First-principles data

Q: What does r2SCAN give for the (10-10) surface of La3NiAlS7 in P63 (ending in half a plane of Ni over S)?
A: The surface energy γ is 0.72 J/m^2.